First-principles data

Compound; Space group; Method; Result
HfNb3Ga2C2; No. 156; r2SCAN; "partial DOS of Hf 5d states at EF per eV and Hf atom 0.48; partial DOS of Nb 4d states at EF per eV and Nb atom 0.61; partial DOS of Ga 4s states at EF per eV and Ga atom 0.008; partial DOS of Ga 4p states at EF per eV and Ga atom 0.16; partial DOS of C 2p states at EF per eV and C atom 0.059"
Ti2NiPdCu2Ga2; No. 115; r2SCAN; "partial DOS of Ti 3d states at EF per eV and Ti atom 0.87; partial DOS of Ni 3d states at EF per eV and Ni atom 0.38; partial DOS of Pd 4d states at EF per eV and Pd atom 0.16; partial DOS of Cu 3d states at EF per eV and Cu atom 0.13; partial DOS of Ga 4s states at EF per eV and Ga atom 0.011; partial DOS of Ga 4p states at EF per eV and Ga atom 0.19"
CoPd2Al8; No. 12; r2SCAN; "partial DOS of Co 3d states at EF per eV and Co atom 0.43; partial DOS of Pd 4d states at EF per eV and Pd atom 0.11; partial DOS of Al 3p states at EF per eV and Al atom 0.20"
ScCo4Sn; No. 216; r2SCAN; "partial DOS of Sc 3d states at EF per eV and Sc atom 0.22; partial DOS of Co 3d states at EF per eV and Co atom 1.30; partial DOS of Sn 5s states at EF per eV and Sn atom 0.007; partial DOS of Sn 5p states at EF per eV and Sn atom 0.073"
ScSbSe; No. 129; r2SCAN; "partial DOS of Sc 3d states at EF per eV and Sc atom 0.80; partial DOS of Sb 5s states at EF per eV and Sb atom 0.033; partial DOS of Sb 5p states at EF per eV and Sb atom 0.26; partial DOS of Se 4p states at EF per eV and Se atom 0.059"
Au2InGa; P21/m; r2SCAN; "partial DOS of Au 5d states at EF per eV and Au atom 0.064; partial DOS of In 5s states at EF per eV and In atom 0.095; partial DOS of In 5p states at EF per eV and In atom 0.32; partial DOS of Ga 4s states at EF per eV and Ga atom 0.090; partial DOS of Ga 4p states at EF per eV and Ga atom 0.30"
V3Co3Ga2; No. 160; r2SCAN; "partial DOS of V 3d states at EF per eV and V atom 0.59; partial DOS of Co 3d states at EF per eV and Co atom 0.26; partial DOS of Ga 4s states at EF per eV and Ga atom 0.009; partial DOS of Ga 4p states at EF per eV and Ga atom 0.069"
Zr5Al2Sb; No. 140; r2SCAN; "partial DOS of Zr 4d states at EF per eV and Zr atom 1.32; partial DOS of Al 3p states at EF per eV and Al atom 0.30; partial DOS of Sb 5s states at EF per eV and Sb atom 0.013; partial DOS of Sb 5p states at EF per eV and Sb atom 0.077"
Mg2Rh4Zn2B; No. 139; r2SCAN; "partial DOS of Rh 4d states at EF per eV and Rh atom 0.41; partial DOS of Zn 3d states at EF per eV and Zn atom 0.009; partial DOS of B 2p states at EF per eV and B atom 0.16"
Sr2NiAs3; No. 69; r2SCAN; "partial DOS of Sr 4d states at EF per eV and Sr atom 0.24; partial DOS of Ni 3d states at EF per eV and Ni atom 0.70; partial DOS of As 4s states at EF per eV and As atom 0.031; partial DOS of As 4p states at EF per eV and As atom 0.45"
Hf3Pd12Au; No. 123; r2SCAN; "partial DOS of Hf 5d states at EF per eV and Hf atom 0.20; partial DOS of Pd 4d states at EF per eV and Pd atom 0.17; partial DOS of Au 5d states at EF per eV and Au atom 0.22"
Sc2MgSn3; C2/c; r2SCAN; "partial DOS of Sc 3d states at EF per eV and Sc atom 0.65; partial DOS of Sn 5s states at EF per eV and Sn atom 0.026; partial DOS of Sn 5p states at EF per eV and Sn atom 0.33"